Calculated properties

Sm₉Sb₅O₅ (#85) by DFT (r2SCAN) → ε2^inter(3 eV) 8.4, ε2^inter(5 eV) 8.2
Y₃Ni₄B₄C₃ (#139) by DFT (r2SCAN) → ε2^inter(0.5 eV) 31, ε2^inter(0.75 eV) 21, ε2^inter(1 eV) 18, ε2^inter(1.25 eV) 18, ε2^inter(1.5 eV) 18, ε2^inter(2 eV) 21
Pb₂S₃ (#166) by r²SCAN, from the optical spectrum → plasma frequency of the Drude term 3.67 eV
SrAu₂SnSe₄ (#23), holes in the valence band by r²SCAN with spin–orbit coupling (remark: The undoped crystal's own electrons and holes change the coefficient by 10 μV/K or more up to 10¹⁸ per cm³ at 900 K, and the second set's often at heavier doping and lower temperature too. Those values hang on the gap, and on giving electrons and holes the same relaxation time. r2SCAN usually makes a gap too narrow. HSE06 gives these bands a gap of 1.28 eV) → Seebeck coefficient at 600 K and a carrier concentration of 1e+18 cm⁻³ 540 μV/K, Seebeck coefficient at 600 K and a carrier concentration of 1e+19 cm⁻³ 343 μV/K, Seebeck coefficient at 600 K and a carrier concentration of 1e+20 cm⁻³ 157 μV/K, Seebeck coefficient at 600 K and a carrier concentration of 1e+21 cm⁻³ 35 μV/K
BiGaO₂S (#99) by DFT (r2SCAN) → formation energy from the elements -1.37 eV per atom
BaAu2Ga6 (P4/mmm) by DFT (r2SCAN) → G 25.9 GPa, E-modulus 68.8 GPa, transverse contraction ratio 0.33, mass density 8.43 g/cm³, B 66.0 GPa, universal anisotropy 1.3
Sr₆BiFe(BO₃)₆ (#148) by r²SCAN+U and HSE06 → frequency of the most intense IR-active phonon 1175 cm-1, IR intensity of the most intense mode 8479 km/mol, infrared intensity sum 26442 km/mol, wavenumber of the highest-lying longitudinal polar phonon 1352 cm-1
mercury(II) fluoride (#62) by DFT (r2SCAN) (remark: without LO-TO splitting) → highest optical phonon frequency at Γ 384 cm-1
FeB-type zirconium monogermanide, at p = 2 GPa by optB86b-vdW → atomic volume 18.6 Å³ per atom
Ag₃CrO₄F (#215) by DFT (r2SCAN) → lattice vibrational free energy at 50 K 49 meV per atom, lattice vibrational free energy at 100 K 43 meV per atom, lattice vibrational free energy at 200 K 21 meV per atom, lattice vibrational free energy at 298 K -10 meV per atom, lattice vibrational free energy at 600 K -143 meV per atom, lattice vibrational free energy at 1000 K -375 meV per atom
KSrTbWO₆ (#216) by hybrid DFT (HSE06) (remark: 4f levels left out) → computed band gap 3.95 eV
Ca3Al2Si3O12 (Ia-3d) by SCAN → c33 332 GPa, c44 104 GPa, c66 104 GPa [experiment: C44 = 102.9 GPa (grossular garnet, single crystal, 300 K)]
MoO₂Cl₂·H₂O (#31) by r²SCAN+rVV10 → specific heat at constant volume at 298 K 0.653 J g⁻¹ K⁻¹
LaUO2I2 (P4mm) by r²SCAN+rVV10 → effective hole mass parallel to the ab plane 13 m_e
Ba₂Cu₂BiAs (#187), at p = 0.5 GPa by DFT (PBEsol) → computed band gap 0.00 eV
Eu₃Ga₂ (#15) by DFT (r2SCAN) → net spin moment 0.00 μB/atom
LaTiBiO₆ (#149) by DFT (PBEsol) → Hill-averaged shear modulus GH 46.01 GPa, modulus of elasticity (Hill average) 123.3 GPa, c11 223.9 GPa, c12 126.3 GPa, c13 89.86 GPa
MgZr₂TiC (#123) by DFT (r2SCAN) → ε2^inter(3 eV) 16, ε2^inter(5 eV) 8.8
BiS (P-3m1), +2.4% shear strain between [1-100] and [0001] by r²SCAN+D3(BJ) → average nearest-neighbour interatomic distance 2.815 Å, shortest Bi–neighbor distance in the first coordination shell 2.727 Å, distance from bismuth to the furthest atom in its first coordination sphere 3.001 Å
olivine-type Mg₂SiS₄, antisite Si on the S sublattice (Si_S), Wyckoff 8d, x = 0.17, y = 0.52, z = 0.25, optimal growth conditions for forming this defect by r²SCAN with HSE06 band edges (remark: further charges may be stable) → formation energy (charge -2, Fermi level at VBM) 9.58 eV
ordered YSn₀.₅Ge₀.₅ (#11) by DFT (r2SCAN) → average Bader volume of Y 17.6 Å³, average Bader volume of Sn 34.8 Å³, average Bader volume of Ge 30.6 Å³
Sr₂YBiO₆ (#14) by DFT (r2SCAN) → first-order pressure coefficient of the electronic gap 48.0 meV/GPa, computed hydrostatic deformation potential of the gap (dE_g/dlnV) -6.24 eV, computed hydrostatic deformation potential of the lowest direct gap (dE/d ln V) -6.88 eV, B 130 GPa
La₂Ag₄In₅ (#71) by DFT (r2SCAN) → atomic volume 24.0 Å³ per atom
InP (110) on NbFeSb (110) by r²SCAN+rVV10 → separation work 2.50 J/m², shortest interatomic distance across the interface 2.21 Å, interface dipole potential 0.117 eV
Pb2Bi2Po2S3 (P-3m1), scheme: MBD-FI, parts: layers by HSE06 without dispersion (on r²SCAN+rVV10's structures) → E_exf (HSE06, no dispersion) 2.8 meV Å⁻²
Fe₅Ni₆Ge (#71) by PET-OMat-S (machine-learned potential) → lowest q = 0 optical phonon frequency ν_opt (minus sign if imaginary) 119.2 cm-1
antifluorite lithium telluride by GW (G0W0 from PBE) → computed smallest direct gap 4.646 eV
W₃VCN (#44), under biaxial strain of -1.5% in the (010) plane by DFT (PBEsol) → near-Fermi-level density of states (DOS, window half-width ≈ 0.2 eV) 0.396 states/eV per atom, strain-induced change in total energy 13.24 meV per atom, mean in-plane stress (negative in compression) -12.62 GPa
Ga₂Al₂Sn (#127) by DFT (r2SCAN) → worst-axis ρ0λ 9.82 ×10⁻¹⁶ Ω m²
ordered BaSn₀.₅Ge₀.₅O₃ (#62) by DFT (r2SCAN) → formation energy from the elements -2.44 eV per atom
Pm-3n V3Sn(100) on Pm-3m CsPbCl3(100) by r²SCAN+rVV10 → shortest interatomic distance across the interface 2.29 Å, interface dipole potential -0.82 eV
ordered Sr₀.₈Ca₀.₂ (#166) by DFT (r2SCAN) → C11 29.7 GPa, C12 7.2 GPa, C33 30.1 GPa